First-principles data

TiCuSi (Pnma, No. 62) by r2SCAN => ρ 5.68 g cm⁻³, decomposition energy (negative if stable) -39 meV atom⁻¹, cohesive energy 4.99 eV per atom, D(E$_{F}$) 0.56 per eV per atom
Li$_{2}$Sn$_{2}$S$_{3}$ (P$\bar{1}$, No. 2) by r2SCAN+rVV10 => ρ 3.49 g cm⁻³, cohesive energy 3.65 eV per atom
LiCa7Te8F48 (R3m) by r2SCAN0 => ρ 3.15 g cm⁻³, decomposition energy (negative if stable) 121 meV atom⁻¹
NiSc$_{3}$O$_{6}$ (P$\bar{3}$m1, No. 164) by r2SCAN+U => ρ 4.04 g cm⁻³, decomposition energy (negative if stable) 257 meV atom⁻¹, D(E$_{F}$) 0.16 per eV per atom
amorphous Ge–Te–Se (5 at.% Ge, 85 at.% Te and 10 at.% Se) by r2SCAN+rVV10 (remark: a learned potential made the glass) => mass density 5.58 g cm⁻³
Sr$_{4}$CoN$_{3}$ (P2$_{1}$/c, No. 14) by r2SCAN => ρ 4.51 g cm⁻³, decomposition energy (negative if stable) 23 meV atom⁻¹, cohesive energy 3.95 eV per atom
BiCu3O4 (P-1) by r2SCAN+rVV10 => ρ 7.33 g cm⁻³, decomposition energy (negative if stable) 111 meV atom⁻¹, cohesive energy 4.11 eV per atom
ScGa2RhO6 (R-3m) by r2SCAN => ρ 5.91 g cm⁻³, decomposition energy (negative if stable) 51 meV atom⁻¹, cohesive energy 5.41 eV per atom
CaTiO$_{2}$ (P6$_{3}$/mmc, No. 194) by r2SCAN+U => ρ 4.43 g cm⁻³, decomposition energy (negative if stable) 210 meV atom⁻¹
Sr2NiIr (R3m) by r2SCAN+rVV10 => ρ 5.90 g cm⁻³, decomposition energy (negative if stable) -4 meV atom⁻¹, cohesive energy 4.27 eV per atom, D(E$_{F}$) 1.07 per eV per atom
La$_{2}$Ni$_{3}$Zn (R$\bar{3}$m, No. 166) by r2SCAN => ρ 8.28 g cm⁻³, decomposition energy (negative if stable) 109 meV atom⁻¹, cohesive energy 4.10 eV per atom, D(E$_{F}$) 1.00 per eV per atom
KAg7(P2O7)4 (C2) by r2SCAN => ρ 4.40 g cm⁻³, decomposition energy (negative if stable) 33 meV atom⁻¹, cohesive energy 4.52 eV per atom
Ti$_{4}$C$_{3}$ (R$\bar{3}$m, No. 166) by PBEsol => ρ 4.80 g cm⁻³, decomposition energy (negative if stable) 62 meV atom⁻¹, D(E$_{F}$) 0.53 per eV per atom
Fe$_{5}$Ga (C2/m, No. 12) by r2SCAN => ρ 8.07 g cm⁻³, decomposition energy (negative if stable) -5 meV atom⁻¹, cohesive energy 4.45 eV per atom, D(E$_{F}$) 0.47 per eV per atom
In3P (Cmc21), no spin by r2SCAN+rVV10 => ρ 5.90 g cm⁻³, cohesive energy 3.00 eV per atom, D(E$_{F}$) 0.255 per eV per atom
amorphous SnInZnZrO$_{x}$ (Sn:In:Zn:Zr = 29:28:26:17) by r2SCAN+rVV10 (remark: a learned potential made the glass) => mass density 6.209 g cm⁻³, elastic modulus 107 GPa, average coordination number of the cations 5.47, average distance between bonded atoms 2.088 Å, per-atom formation energy -2.08 eV per atom
PrIr4Ga intermetallic (Pmma) by r2SCAN => ρ 15.45 g cm⁻³, decomposition energy (negative if stable) -10 meV atom⁻¹, D(E$_{F}$) 0.65 per eV per atom
amorphous HfTaO$_{x}$ (Hf:Ta = 83:17) by r2SCAN+rVV10 (remark: a learned potential made the glass) => mass density 9.18 g cm⁻³
rhenium vanadium sulfide (ReVS4) (R3m) by rev-vdW-DF2 => ρ 6.076 g cm⁻³, mean nearest-neighbour (NN) spacing 2.373 Å, unit cell dimension a 3.187 Å, lattice constant c 34.06 Å, average Re-site bond length (6 nearest neighbors) 2.398 Å
ZnSn$_{3}$Sb$_{4}$ (R3m, No. 160) by r2SCAN+rVV10 => ρ 5.34 g cm⁻³
amorphous GaSnHfO$_{x}$ (Ga:Sn:Hf = 61:29:10) by r2SCAN+rVV10 (remark: a learned potential made the glass) => mass density 6.208 g cm⁻³, elastic modulus 134.530 GPa, average coordination number of the cations 5.245, average distance between bonded atoms 1.983 Å, per-atom formation energy -2.103 eV per atom
TaNbO4 (Cmmm) by r2SCAN => ρ 7.95 g cm⁻³, decomposition energy (negative if stable) 96 meV atom⁻¹, cohesive energy 7.08 eV per atom, D(E$_{F}$) 0.45 per eV per atom
amorphous HfNbTiAlO$_{x}$ (Hf:Nb:Ti:Al = 52:22:15:11) by r2SCAN+rVV10 (remark: a learned potential made the glass) => mass density 6.960 g cm⁻³, elastic modulus 120.788 GPa, average coordination number of the cations 5.933, average distance between bonded atoms 2.032 Å, per-atom formation energy -3.401 eV per atom
Hf3AlC2 MAX phase (P63/mmc) by r2SCAN => ρ 10.65 g cm⁻³, decomposition energy (negative if stable) -1 meV atom⁻¹, cohesive energy 7.22 eV per atom, D(E$_{F}$) 0.22 per eV per atom; vs experiment: density = 10.65 g/cm³ (theoretical density from lattice parameters)
amorphous Ge5Te79Se16 by r2SCAN+rVV10 (remark: a learned potential made the glass) => mass density 5.46 g cm⁻³
TaFe2Al5 (I4/mmm) by r2SCAN => ρ 6.31 g cm⁻³
Ir2MnSn (I-4m2) by r2SCAN => ρ 14.95 g cm⁻³, decomposition energy (negative if stable) 225 meV atom⁻¹, cohesive energy 5.32 eV per atom, D(E$_{F}$) 0.79 per eV per atom
amorphous HfYO$_{x}$ (Hf:Y = 73:27) by r2SCAN+rVV10 (remark: a learned potential made the glass) => mass density 8.24 g cm⁻³
amorphous Si69Al20Zn11 oxide by r2SCAN+rVV10 (remark: a learned potential made the glass) => mass density 2.666 g cm⁻³, elastic modulus 77.312 GPa, average coordination number of the cations 4.078, average distance between bonded atoms 1.701 Å, per-atom formation energy -2.877 eV per atom
ScSbS3 (R3m) by r2SCAN+rVV10 => ρ 3.85 g cm⁻³, decomposition energy (negative if stable) 79 meV atom⁻¹, cohesive energy 4.44 eV per atom
WTe3O12 (R-3) by r2SCAN+rVV10 => ρ 6.51 g cm⁻³, decomposition energy (negative if stable) 38 meV atom⁻¹, cohesive energy 4.44 eV per atom
alpha-PbF2 (Pnma) by r2SCAN => ρ 8.50 g cm⁻³, decomposition energy (negative if stable) -196 meV atom⁻¹, cohesive energy 4.08 eV per atom; vs experiment: density = 8.24 g/cm³ (α, orthorhombic), cohesive energy = 244.2 kcal/mol (PbCl2 type)